r2SCAN+rVV10 run on Sr3TeSe2 (P-3m1, trigonal) finished: vibrational contribution to the entropy at 50 K = 34.8 J/(mol K), vibrational contribution to the entropy at 100 K = 102.0 J/(mol K), vibrational contribution to the entropy at 200 K = 193.8 J/(mol K), vibrational contribution to the entropy at 298 K = 251.4 J/(mol K), vibrational contribution to the entropy at 600 K = 354.6 J/(mol K), vibrational contribution to the entropy at 1000 K = 430.8 J/(mol K)